Simulation summary

crystal, space group, theory, result
Ag₄Zn₅Al, "P4/mmm, #123", GGA-PBEsol, unit cell volume 152.4 Å³; number of atoms in the cell 10
stannite-type Cu₂CdSnSe₄, -, r²SCAN, unit cell volume 393.3 Å³; number of formula units Z 2